DFT results

r²SCAN+rVV10 run on ZrMoO5 [P21/c] finished: conventional cell volume = 764.4 Å³, number of atoms in the cell = 56, volume per atom = 13.65 Å³
r²SCAN+SOC run on TaWTi2C4 [P3m1] finished: cell volume V (8 atoms) = 86.58 Å³
DFT-PBEsol run on ordered Fe3Al0.5Ga0.5Si2 [P6/mmm] finished: unit cell volume = 156.4 Å³, number of atoms in the cell = 12, volume per atom = 13.04 Å³
DFT-PBEsol run on Li4SrN2 [I41/amd] finished: unit-cell volume (Z = 4) = 382.9 Å³
PET-OMat-S (machine-learned potential) run on MgBiS2Br [C2/m] finished: unit cell volume = 491.2 Å³, number of formula units Z = 4
DFT (LDA) run on β′-CuZn finished: conventional cell volume = 23.67 Å³, number of atoms in the cell = 2, volume per atom = 11.84 Å³
r²SCAN+rVV10 run on Sn3Ge [P-4m2] finished: cell volume V = 126.4 Å³, number of formula units Z = 1
PET-MAD-S 1.6 (machine-learned potential) run on fcc Ga finished: unit-cell volume = 71.29 Å³, number of atoms in the cell = 4, volume per atom = 17.82 Å³
DFT-r2SCAN run on CuAu-ordered Ga2AsP finished: unit-cell volume = 85.85 Å³, number of formula units Z = 1
DFT-PBEsol run on ferroelectric LiTaO3 [R3c] finished: conventional cell volume (hexagonal axes, Z = 6) = 315.1 Å³
r²SCAN+U run on Cu3Mo2O9 [Pnma] finished: unit cell volume (Z = 4) = 776.7 Å³
DFT-HSE06 run on Sr2Zn2In2GaPb3 [C2] finished: volume of the unit cell = 557.2 Å³, number of atoms in the cell = 20
MACE-MPA-0+D3(BJ) (machine-learned potential) run on half-Heusler TiNiGe [F-43m] finished: unit cell volume = 175.2 Å³, number of formula units Z = 4
DFT-PBEsol run on AlBN2 [P3m1] finished: unit cell volume (4 atoms) = 32.85 Å³
SevenNet-0 (machine-learned potential) run on Ba2SrTl2AsP3 [Cm] finished: unit cell volume (Z = 2) = 529.6 Å³, volume per atom = 29.42 Å³
DFT-PBEsol run on CdZn4S5 [P3m1] finished: unit cell volume = 405.5 Å³, number of formula units Z = 2
PET-MAD-S 1.6 (machine-learned potential) run on GaAl3SbAs3 [Pm] finished: conventional cell volume = 195.8 Å³, number of atoms in the cell = 8
DFT-r2SCAN run on Zr3As2 [Pnma] finished: unit cell volume (20 atoms) = 404.2 Å³
PET-MAD-S 1.6 (machine-learned potential) run on Zr2BTe [P63/mmc] finished: volume of the unit cell = 154.3 Å³, number of formula units Z = 2
DFT-PBEsol run on RaO2 [C2/m] finished: unit cell volume = 104.7 Å³, number of formula units Z = 2
DFT-PBEsol run on RuIr4Co3 [P2] finished: unit-cell volume (Z = 1) = 101.6 Å³
PET-OMat-S (machine-learned potential) run on RbLiO [P4/nmm] finished: unit-cell volume = 109.2 Å³, number of formula units Z = 2
DFT-r2SCAN run on L21 Co2TiAl finished: unit cell volume = 197.1 Å³, number of formula units Z = 4
DFT-PBEsol run on Cd7SSe3Te3 [Cm] finished: unit-cell volume (28 atoms) = 676.8 Å³
PBEsol+D3 run on BaPbS2 [Pm] finished: unit cell volume = 115.3 Å³, number of atoms in the cell = 4, volume per atom = 28.82 Å³
r²SCAN+U+rVV10 run on C4H12N2O6V2 [P21/c] finished: unit-cell volume = 455.0 Å³, number of formula units Z = 2
r²SCAN+rVV10 run on RbInO2 [I-42d] finished: unit cell volume (16 atoms) = 299.8 Å³, volume per atom = 18.74 Å³
DFT-r2SCAN run on YScO2(O2) [Cm] finished: unit cell volume (Z = 2) = 140.8 Å³
SOGGA11 run on TaWCSi [R3m] finished: unit cell volume (hexagonal axes, Z = 3) = 167.8 Å³
DFT-r2SCAN run on Fe6Ga2B [Fm-3m] finished: cell volume V = 423.4 Å³, number of atoms in the cell = 36
DFT-PBEsol run on Ta3Ru4Al [R-3m] finished: cell volume V (hexagonal axes) = 357.5 Å³, number of atoms in the cell = 24
DFT-r2SCAN run on AcRhSi3 [I4mm] finished: unit cell volume (10 atoms) = 189.1 Å³, volume per atom = 18.91 Å³